## BaAuSb (space group P63/mmc), (10-12) surface
DFT (r2SCAN) results
surface energy: 0.6 J/m2

## MnFe2F6 (space group P42/mnm)
r²SCAN+U results
rms displacement along one axis at 298 K (Mn): 0.091 Å
rms displacement along one axis at 298 K (Fe): 0.086 Å
rms displacement along one axis at 298 K (F): 0.116 Å

## AlF3(01-12) on ZnAl2S4(100)
r²SCAN+rVV10 with HSE06 band edges results
valence offset (film less substrate): -4.59 eV
conduction offset (film less substrate): 2.75 eV

## Sn4As3 (space group R-3m)
r²SCAN+rVV10 results
permittivity at 633 nm (ε1): -19
permittivity at 633 nm (ε2): 47